With r2SCAN, we obtain for HfO2 with a CrTi overlayer (remark: a learned potential made the glass; this method failed a lab check: effective work function on HfO₂) an effective work function of 3.62 eV.
With r2SCAN, we obtain for Bi1 In3 Te2 (I4/mmm, No. 139) a resistivity at 300 K (a) of 21 μΩ cm and a resistivity at 300 K (c) of 35 μΩ cm.
Calculations on LaScZn2Ga2 (P-3m1) with r2SCAN yield a permittivity at 633 nm (ε1) of 4.0 and a permittivity at 633 nm (ε2) of 21.
With r2SCAN, we obtain for CsLiSO3·2H2O (Cm, No. 8) a static dielectric constant of 6.